DFT results

According to r²SCAN, Pb2Re2O9 [P-1] has a total spin moment per formula unit of 0.00 μB. According to r2SCAN+rVV10, ReO2Cl2 [I4/mmm] has a total spin moment of 0.00 μB per formula unit. At the r²SCAN level, Ti2Cr2AlC3 MAX phase shows a magnetic moment of 0.00 μB/formula unit. At the PBE level, CuSeO4 [Cmcm] (remark: other calculations of this phase find no net moment) shows a total magnetic moment of 1.00 μB per formula unit. At the r2SCAN+rVV10 level, GdPtCu2Zn2 [Imm2] shows a net moment per formula unit of 0.00 μB. At the r²SCAN level, GeSiB6 [Imma] shows a total spin moment of 0.00 μB/formula unit. According to r²SCAN, LaMnAl [Amm2] has a net moment per formula unit of 1.03 μB. According to r2SCAN+rVV10, ZrWMoO7 [P1] has a net magnetisation per formula unit of 0.00 μB. According to r²SCAN, Gd4CuHf2O12 [P-1] has a magnetic moment per formula unit of 1.00 μB. According to rVV10+SOC, RuF2Cl2 [Cmmm] (remark: not the ground state) has a magnetic moment per formula unit of 1.99 μB. According to r²SCAN, Cr2AlC MAX phase [P63/mmc] has a net magnetic moment of 0.00 μB/formula unit. According to HSE06, wurtzite-stannite Cu2MgSiSe4 has a net moment of 0.00 μB/formula unit. At the r²SCAN level, CaYCu4Be3Al3 [C2] shows a magnetic moment of 0.00 μB per formula unit. At the HSE06 level, Cd2GeSe4 [I-4] shows a magnetic moment per formula unit of 0.00 μB. According to r²SCAN, cubic perovskite BaNbO3 has a magnetic moment of 0.00 μB/formula unit. At the HSE06 level, TiCoCuZn [F-43m] (remark: other calculations of this phase find no net moment) shows a net magnetisation per formula unit of 1.78 μB. According to r²SCAN, ZrTiSn [I4/mmm] has a magnetic moment of 0.00 μB/formula unit. At the r²SCAN level, LiTlO2 [P2/m] shows a M_tot of 0.00 μB per formula unit. At the r2SCAN+rVV10 level, MnSnSe2Cl [C2/m] shows a total spin moment of 4.13 μB per formula unit. According to PBEsol, Mn2Rh3As [P-3m1] has a total magnetic moment of 9.50 μB per formula unit. According to r²SCAN, Nb5Bi4 [I4/m] has a magnetic moment per formula unit of 0.00 μB. According to r2SCAN0, HBO2 [Cc] has a total spin moment per formula unit of 0.00 μB. According to r2SCAN+U, Na2Ta2V2O11 [R-3m] has a magnetic moment per formula unit of 0.00 μB. At the r2SCAN+rVV10 level, W2TeSeS2 [Amm2] shows a magnetic moment of 0.00 μB per formula unit.